Simulation summary

SrYPd₄Ga₂ (space group P-6m2, no. 187) was studied in PBEsol, where its formation energy equals -0.79 eV per atom.
Within PET-MAD, harmonic (on a structure that the potential relaxed and DFT didn't), Ca2GaSeBr5 (space group P3m1) is found to have a lowest optical phonon at Γ (negative if imaginary) by a learned potential of 11 cm⁻¹, a highest phonon at Γ without the LO shift by a learned potential of 332 cm⁻¹, a lowest phonon among the waves that double the cell (negative if imaginary) by a learned potential of 6 cm⁻¹, a most imaginary phonon (negative, or 0 if there is none) by a learned potential of 0 cm⁻¹, a top of the phonon spectrum by a learned potential of 332 cm⁻¹ and a mean phonon frequency by a learned potential of 131 cm⁻¹.
K2PtP2 (space group Cmcm) was studied in r2SCAN, where its magnetic moment equals 0.00 μB per atom.
Within PBEsol, TiTc (space group Pm-3m) is found to have an elastic constant C44 of 66.17 GPa, a Poisson's ratio (Hill average) of 0.332, a longitudinal speed of sound in a polycrystal of 6.305 km/s, a transverse speed of sound in a polycrystal of 3.165 km/s and an elastic Debye temperature of 434.3 K.
CuAuBr₄ (space group I-4, no. 82) was studied in r2SCAN+rVV10, where its density equals 5.62 g/cm³, its energy above competing phases equals 35 meV/atom and its cohesive energy equals 2.57 eV/atom.
Within r2SCAN, Cs₂Na₃TaO₅ (space group C2/c, no. 15) is found to have a magnetic moment of 0.00 μB per atom.
Within r2SCAN with spin-orbit coupling, LiCaBi (space group Pnma, no. 62) is found to have a band gap with spin-orbit coupling in r2SCAN of 0.41 eV.
BAl2As3 (space group Imm2) was studied in PBEsol, where its density equals 4.099 g/cm³, its mean distance to the nearest neighbour equals 2.215 Å, its lattice constant a equals 3.757 Å, its lattice constant b equals 11.42 Å, its lattice constant c equals 5.468 Å and its mean distance from the B site to its 4 nearest neighbours equals 2.139 Å.
Within PBEsol, GaAl₂PAs₂ (space group P3m1, no. 156) is found to have a hole mass (harmonic mean over directions) of 0.197 m_e.
Within r2SCAN, CaS₂O₇ (space group C2, no. 5) is found to have a formation energy of -1.92 eV per atom.
Ba₂Sr₂NiO₅ (space group R-3m, no. 166) was studied in r2SCAN+U, where its density equals 5.87 g/cm³ and its energy above competing phases equals 166 meV/atom.
A bismuth dopant on a molybdenum site (site 3 of 4) in ordered MoS₁.₇₅Se₀.₂₅ (space group Pm, no. 6) (1 in every 8 substituted) was studied in PBE+D3(BJ) (remark: doubtful), where its net spin moment of the cell equals 0.174 μB and its largest spin moment on one atom equals 0.042 μB.